We ran PBEsol+DMFT on orthorhombic AlGaMn (Amm2, #38) and found that its largest screened d-shell local moment in the paramagnetic phase is 1.178 μ_B and its maximum short-time (τ = 0) d-shell moment is 2.212 μ_B.
We ran PBEsol+DMFT on Ti3AlC (Pm-3m) (+1.2% biaxial strain in the (001) plane) and found that its largest screened d-shell local moment in the paramagnetic phase is 0.136 μ_B, its maximum short-time (τ = 0) d-shell moment is 1.604 μ_B and its m*/m_band is 1.190.
When P substituting for Cu in Ca2CuO3 (Immm) (1 in 5) is calculated with PBEsol+DMFT, the largest screened d-shell local moment in the paramagnetic phase is 0.720 μ_B and the maximum short-time (τ = 0) d-shell moment is 0.909 μ_B.
When the orthorhombic Al8Co2Fe(001) surface (Immm, #71) (film thickness 5.3 Å) is calculated with PBEsol+DMFT (remark: not the ground state), the largest screened d-shell local moment in the paramagnetic phase is 0.440 μ_B, the maximum short-time (τ = 0) d-shell moment is 1.782 μ_B and the m*/m_band is 1.281.
When tetragonal NbTi2Mg (P4/mmm, #123) is calculated with PBEsol+DMFT, the largest screened d-shell local moment in the paramagnetic phase is 0.224 μ_B, the maximum short-time (τ = 0) d-shell moment is 1.763 μ_B and the m*/m_band is 1.189.
We ran PBEsol+DMFT on tetragonal Al2Fe3Ti (P4/mmm, #123) ((001) in-plane biaxial strain of -2.4%) and found that its largest screened d-shell local moment in the paramagnetic phase is 0.733 μ_B, its maximum short-time (τ = 0) d-shell moment is 1.773 μ_B and its m*/m_band is 1.630.
When tetragonal Ru4Mn2SiGe (P4/mmm, #123) is calculated with PBEsol+DMFT, the largest screened d-shell local moment in the paramagnetic phase is 3.286 μ_B and the maximum short-time (τ = 0) d-shell moment is 3.506 μ_B.
When the neutral cobalt vacancy (VCo) (site 2 of 4) in trigonal Co8Nb3Ti (P3m1, #156) (36-atom supercell) is calculated with PBEsol+DMFT, the largest screened d-shell local moment in the paramagnetic phase is 0.455 μ_B and the maximum short-time (τ = 0) d-shell moment is 1.772 μ_B.